| formula | space group | case | method | result | lab value |
|---|---|---|---|---|---|
| orthorhombic HfO3Rb2 | Cmcm | - | HSE | calculated direct gap Eg^dir 5.19 eV | - |
| orthorhombic B2O6TaTl | Pmn2_1 | - | r²SCAN | crystal density 6.01 g/cc; energy above the lowest-energy combination of other phases 1 meV/atom; E_coh 6.50 eV atom⁻¹ | - |
| BeSnS2 | P-4m2 | - | GGA-PBEsol | lowest zone-center optical phonon frequency (negative if imaginary) 95.30 cm⁻¹ | - |
| trigonal MoSSe | P-3m1 | ultrathin sheet, 4-layer slab | PET-MAD-S 1.6+D3(BJ) (machine-learned potential) | cleavage energy Ecl 0.48 J/m^2 | - |
| rhombohedral C2Li2O6Zn | R-3 | - | r²SCAN | V/N 9.1 Å3/atom | - |
| hexagonal ClCo | P6_3/mmc | - | HSE | calculated band gap 1.75 eV | - |
| trigonal CsCu3O2 | P-3m1 | - | r2SCAN+rVV10 | crystal density 4.88 g/cc; energy above the lowest-energy combination of other phases 3 meV/atom; E_coh 3.96 eV atom⁻¹ | - |
| tetragonal H4K2Pd | I4/mmm | - | r2SCANh | V/N 18.5 Å3/atom | - |
| hexagonal In7NbS2 | P-6m2 | - | r²SCAN | crystal density 6.58 g/cc; E_coh 3.33 eV atom⁻¹; density of states at the Fermi energy 0.34 per eV per atom | - |
| tetragonal Cl4Fe2H8O5 | P-42m | - | the learned potential PET-OMATPES, at its own relaxed structure and not DFT's | equilibrium volume predicted by a machine-learned interatomic potential 15.38 Å3/atom; formation energy ΔEf with structures relaxed and evaluated by a machine-learned interatomic potential -1.064 eV atom⁻¹; MLIP energy above competing phases (MLIP-relaxed structures) 15 meV/atom | - |
| monoclinic Cu2FeMnS4 | Cm | - | r²SCAN | formation energy from the elements -0.59 eV atom⁻¹ | - |
| cubic MnNiO2 | Fd-3m | - | r2SCAN+U | calculated band gap 2.44 eV | - |
| tetragonal AlSi2Tc2 | I4/mmm | - | PBEsol with the coupling to phonons | Sommerfeld constant γ 18.94 mJ/(mol K²) | - |
| rhombohedral Bi2Te3 | - | - | PBE+D3(BJ) | calculated lowest direct bandgap 0.250 eV | smallest direct gap 0.18 eV |
| hexagonal Mo2SSi | P-6m2 | - | GGA-PBE | crystal density 7.09 g/cc; energy above the lowest-energy combination of other phases 211 meV/atom; E_coh 5.44 eV atom⁻¹; density of states at the Fermi energy 0.45 per eV per atom | - |
| orthorhombic CrISe | Pmmn | start: r²SCAN | spin-polarised G0W0@r2SCAN (with PBE+U's spin-orbit coupling added) | Eg (r²SCAN+G₀W₀+SOC) 1.07 eV; energy separation between spin-up and spin-down conduction band minima from single-shot GW on r2SCAN with SOC 1.24 eV; E(lowest empty d) − E_CBM (G₀W₀/r²SCAN + SOC) 0.00 eV | - |